r2SCAN run on Al4N2AsBi (P3m1), at 10 GPa finished: volume per atom = 15.2 Å³ per atom